First-principles data

* antifluorite potassium selenide (Fm-3m, no. 225): vdW-DF-cx cell volume V (Z = 4) 448.7 Å³
* half-Heusler CoTiAs: SevenNet-l3i5+D3(BJ) (machine-learned potential) unit-cell volume (Z = 4) 172.6 Å³
* Bi2AgSbO6 (R3, no. 146): r2SCAN+rVV10 unit cell volume (hexagonal axes) 429.9 Å³, number of atoms in the cell 30
* CaSrSb (I4/mmm, no. 139): r2SCAN meta-GGA cell volume V (Z = 4) 415.1 Å³
* Pt2Ge3Ir2S5 (P1, no. 1): r2SCAN meta-GGA conventional cell volume (Z = 1) 198.0 Å³
* CsCl-type GaRu: r2SCAN meta-GGA unit cell volume 27.00 Å³, number of atoms in the cell 2
* Cd3PbS4 (Pm, no. 6): PET-OMat-S+D3(BJ) (machine-learned potential) cell volume (Z = 1) 213.9 Å³
* Cd3Sn2CaO6 (P4mm, no. 99): rev-vdW-DF2 cell volume V 224.7 Å³, number of formula units Z 1
* Cu2Na2SeTe (P-6m2, no. 187): HSE06 hybrid DFT cell volume V 134.7 Å³, number of atoms in the cell 6, volume per atom 22.44 Å³
* cubic Laves phase SrPd2 (Fd-3m): r2SCAN meta-GGA unit cell volume 487.2 Å³, number of atoms in the cell 24
* ZnO (F-43m): r2SCAN+D3(BJ) cell volume V 94.06 Å³, number of atoms in the cell 8, volume per atom 11.76 Å³
* MoVTi3N5 (R3m, no. 160): HSEsol volume of the unit cell (hexagonal axes, Z = 3) 271.3 Å³
* Nb2CGa MAX phase (P63/mmc, no. 194): DFT (PBEsol) unit cell volume 113.4 Å³, number of atoms in the cell 8, volume per atom 14.18 Å³
* AlSi23C23N (Cm, no. 8): r2SCAN meta-GGA volume of the unit cell 991.7 Å³, number of atoms in the cell 96
* TeO2 (tellurium dioxide) (Fdd2, no. 43): DFT (PBEsol) (remark: doubtful: it relaxed to a cell whose proportions differ from the given one's by over 8%) volume of the unit cell 369.6 Å³, number of atoms in the cell 24
* ZB indium arsenide: PBE+D3 conventional cell volume 229.8 Å³, number of formula units Z 4